{"formula": "O3-nickel dioxide", "xc": "r²SCAN+U+rVV10", "remark": "elastically unstable", "ρ_calc [g cm⁻³]": 4.73}